Computed values

- Ti5Te (titanium telluride) (Cmmm, orthorhombic), (001)-oriented surface, terminated by 3 Ti over Ti2Te and, on the other side, terminated by Ti2Te over 3 Ti: DFT (r2SCAN) surface energy γ̄ (mean of top and bottom surfaces) 1.48 J m⁻², mean direction-averaged surface stress (tensile positive) 1.6 N/m
- NbCoB2 (Pnma), (100) surface, ending in 2 Co over Nb and, on the other side, ending in Nb over B: DFT (r2SCAN) surface energy γ̄ (mean of top and bottom surfaces) 3.20 J m⁻², mean direction-averaged surface stress (tensile positive) 2.6 N/m
- Sc6As2S (C2/m), (001) surface, ending in As over Sc and, on the other side, ending in Sc over S: DFT (r2SCAN) surface energy γ̄ (mean of top and bottom surfaces) 1.17 J m⁻², mean direction-averaged surface stress (tensile positive) 0.7 N/m
- B2 ScCu (Pm-3m), (100) surface, ending in Sc over Cu and, on the other side, ending in Cu over Sc: DFT (r2SCAN) surface energy γ̄ (mean of top and bottom surfaces) 1.73 J m⁻², mean direction-averaged surface stress (tensile positive) 1.0 N/m
- YFe2B2 (yttrium iron boride) (I4/mmm, tetragonal), (001)-oriented surface, terminated by Y over B and, on the other side, terminated by B over 2 Fe: DFT (r2SCAN) surface energy γ̄ (mean of top and bottom surfaces) 2.10 J m⁻², mean direction-averaged surface stress (tensile positive) -0.8 N/m
- (111) L21 LaAg2In surface, terminated by half a layer of Ag over La and, on the other side, terminated by half a layer of Ag over In: DFT (r2SCAN) surface energy γ̄ (mean of top and bottom surfaces) 1.03 J m⁻², mean direction-averaged surface stress (tensile positive) 1.6 N/m
- Mn2Co21B6 (Fm-3m), (111) surface, ending in 7 Co over Co and, on the other side, ending in Co over Mn: DFT (r2SCAN) surface energy γ̄ (mean of top and bottom surfaces) 2.41 J m⁻², mean direction-averaged surface stress (tensile positive) 2.2 N/m
- BaMg2Pt2 (I4/mmm), (101) surface, ending in Ba over Mg and, on the other side, ending in Mg over Pt: DFT (r2SCAN) surface energy γ̄ (mean of top and bottom surfaces) 0.99 J m⁻², mean direction-averaged surface stress (tensile positive) 0.8 N/m
- (111) intermetallic LaV2Al20 surface (Fd-3m, cubic), terminated by 3 Al over VAl3 and, on the other side, terminated by La over 3 Al: DFT (r2SCAN) surface energy γ̄ (mean of top and bottom surfaces) 1.09 J m⁻², mean direction-averaged surface stress (tensile positive) 2.5 N/m
- (001) alpha-LaSc3(BO3)4 surface, terminated by O over O and B and, on the other side, terminated by 2 O over Sc: DFT (r2SCAN) surface energy γ̄ (mean of top and bottom surfaces) 0.92 J m⁻², energy of occupied surface states above the valence band maximum 0.71 eV, mean direction-averaged surface stress (tensile positive) 1.3 N/m
- (011) ZnGeAsP surface (I2_12_12_1, orthorhombic), terminated by half a layer of As over Zn: DFT (r2SCAN) surface energy γ̄ (mean of top and bottom surfaces) 0.89 J m⁻², empty surface state depth below EC 0.82 eV, mean direction-averaged surface stress (tensile positive) 2.4 N/m
- (001) intermetallic Sc4Ni3Zn surface (P4/mmm, tetragonal), terminated by 2 Sc over 2 Ni and, on the other side, terminated by NiZn over 2 Sc: DFT (r2SCAN) surface energy γ̄ (mean of top and bottom surfaces) 1.63 J m⁻², mean direction-averaged surface stress (tensile positive) 1.4 N/m
- (111) half-Heusler VFeSb surface, terminated by Sb over Fe and, on the other side, terminated by V over Fe: DFT (r2SCAN) surface energy γ̄ (mean of top and bottom surfaces) 1.58 J m⁻², mean direction-averaged surface stress (tensile positive) -0.7 N/m
- ScNiCuSi2 (scandium nickel copper silicide) (I-4m2, tetragonal), (101)-oriented surface, terminated by half a layer of Sc over Ni and, on the other side, terminated by half a layer of Sc over Cu: DFT (r2SCAN) surface energy γ̄ (mean of top and bottom surfaces) 1.88 J m⁻², mean direction-averaged surface stress (tensile positive) 0.6 N/m
- YZn3 (Pnma), (100) surface, ending in Zn over Zn and, on the other side, ending in Zn over YZn: DFT (r2SCAN) surface energy γ̄ (mean of top and bottom surfaces) 1.32 J m⁻², mean direction-averaged surface stress (tensile positive) 0.6 N/m
- BaPtSn3 (I4mm), (112) surface, ending in Pt over BaSn2 and, on the other side, ending in Sn over BaSn2: DFT (r2SCAN) surface energy γ̄ (mean of top and bottom surfaces) 0.65 J m⁻², mean direction-averaged surface stress (tensile positive) 0.4 N/m
- (100) intermetallic MgWRu2 surface (Fm-3m, cubic), terminated by 2 Ru over MgW and, on the other side, terminated by MgW over 2 Ru: DFT (r2SCAN) surface energy γ̄ (mean of top and bottom surfaces) 3.08 J m⁻², mean direction-averaged surface stress (tensile positive) 2.5 N/m
- (101) tetragonal Ni12P5 surface, terminated by P over Ni and, on the other side, terminated by 2 Ni over NiP: DFT (r2SCAN) surface energy γ̄ (mean of top and bottom surfaces) 1.43 J m⁻², mean direction-averaged surface stress (tensile positive) 1.1 N/m
- Y2Mn2Si2C (C2/m), (100) surface, ending in Y over C and, on the other side, ending in Si over Mn: DFT (r2SCAN) surface energy γ̄ (mean of top and bottom surfaces) 1.88 J m⁻², mean direction-averaged surface stress (tensile positive) 0.8 N/m
- (011) CdGeAsP surface (I2_12_12_1, orthorhombic), terminated by half a layer of As over Cd: DFT (r2SCAN) surface energy γ̄ (mean of top and bottom surfaces) 0.70 J m⁻², empty surface state depth below EC 0.30 eV, mean direction-averaged surface stress (tensile positive) 2.1 N/m
- (001) intermetallic Sr4YIn5 surface (P4/mmm, tetragonal), terminated by half a layer of Sr over In, Sr, In, Sr and In and, on the other side, terminated by half a layer of Sr over In: DFT (r2SCAN) surface energy γ̄ (mean of top and bottom surfaces) 0.85 J m⁻², mean direction-averaged surface stress (tensile positive) 0.6 N/m
- Nb3Cr3C (niobium chromium carbide) (Fd-3m, cubic), (100)-oriented surface, terminated by Nb over 2 Cr and, on the other side, terminated by 4 Nb over Nb: DFT (r2SCAN) surface energy γ̄ (mean of top and bottom surfaces) 3.38 J m⁻², mean direction-averaged surface stress (tensile positive) 1.9 N/m